zircon-type LuVO4, substitutional Zr on the Lu site (Zr_Lu)
functional: r2SCAN with HSE06 band edges
remark: further charges may be stable
emission width at 300 K (hole capture at charge 0): 0.66 eV